{"formula": "wurtzite indium monoantimonide", "case": "interstitial nickel", "xc": "the study of a defect (r2SCAN+rVV10, against HSE06's band edges)", "defect's formation energy in mid-gap, under the growth that favours it [eV]": 1.78, "interstitial's formation energy in mid-gap, from its element [eV]": 1.44}
{"formula": "Bi12SnO20", "sg": "I23", "case": "In on Sn's site", "xc": "the study of a defect (r2SCAN, against HSE06's band edges, with one trapped carrier's self-interaction removed)", "defect's formation energy in mid-gap, under the growth that favours it [eV]": -0.08, "defect's formation energy in mid-gap on its cheapest site, under the growth that favours it [eV]": -0.08}
{"formula": "MgPdF6", "sg": "R-3", "case": "Li on Mg's site", "xc": "the study of a defect (r2SCAN, against HSE06's band edges, with one trapped carrier's self-interaction removed)", "defect's formation energy in mid-gap, under the growth that favours it [eV]": 0.90}
{"formula": "PbS3", "sg": "P21/m", "case": "interstitial Mg", "xc": "the study of a defect (r2SCAN+rVV10, against HSE06's band edges)", "defect's formation energy in mid-gap, under the growth that favours it [eV]": 1.25, "interstitial's formation energy in mid-gap, from its element [eV]": -2.16}
{"formula": "orthorhombic TiHfSr3BaO8", "sg": "Amm2, orthorhombic", "case": "substitutional lanthanum on the strontium site", "xc": "the study of a defect (r2SCAN, against HSE06's band edges, with one trapped carrier's self-interaction removed)", "defect's formation energy in mid-gap, under the growth that favours it [eV]": -1.85}
{"formula": "Cd2Ge2AsP3", "sg": "C2", "case": "Sn on As's site", "xc": "the study of a defect (r2SCAN, against HSE06's band edges)", "defect's formation energy in mid-gap, under the growth that favours it [eV]": 1.47, "defect's formation energy in mid-gap on its cheapest site, under the growth that favours it [eV]": 1.47}
{"formula": "Cu2HgSnSe2S2", "sg": "C2", "case": "interstitial Cu", "xc": "the study of a defect (r2SCAN, against HSE06's band edges)", "defect's formation energy in mid-gap, under the growth that favours it [eV]": 0.63, "interstitial's formation energy in mid-gap, from its element [eV]": 0.54}
{"formula": "barium tetragermanate-type BaSi4O9", "sg": "P321, trigonal", "case": "interstitial nickel", "xc": "the study of a defect (r2SCAN, against HSE06's band edges)", "defect's formation energy in mid-gap, under the growth that favours it [eV]": 2.75, "interstitial's formation energy in mid-gap, from its element [eV]": 2.75}
{"formula": "triclinic Ga4Sr3O9", "sg": "P-1, triclinic", "case": "interstitial carbon", "xc": "the study of a defect (r2SCAN, against HSE06's band edges)", "defect's formation energy in mid-gap, under the growth that favours it [eV]": 2.02, "interstitial's formation energy in mid-gap, from its element [eV]": 2.02}
{"formula": "cubic ordered ZnSe0.75S0.25", "sg": "P-43m, cubic", "case": "interstitial hydrogen", "xc": "the study of a defect (r2SCAN, against HSE06's band edges)", "defect's formation energy in mid-gap, under the growth that favours it [eV]": 1.83}